Calculated properties

r2SCAN+rVV10 gives Ba2CuAu3Bi4 (P-4m2) a distance to the convex hull of 54 meV per atom, a cohesive energy E_c of 3.53 eV per atom, a total density of states (TDOS) at E_F of 0.34 per eV per atom, a bare Sommerfeld coefficient of 8.0 mJ/(mol K²), a mass density of 10.53 g/cm^3 and a formation enthalpy with spin-orbit coupling of -0.483 eV per atom.
DFT (r2SCAN) gives Sc4NiPd2Zn (R-3m) a distance to the convex hull of 20 meV per atom, a cohesive energy E_c of 4.46 eV per atom, a total density of states (TDOS) at E_F of 0.73 per eV per atom, a bare Sommerfeld coefficient of 13.76 mJ/(mol K²) and a mass density of 6.13 g/cm^3.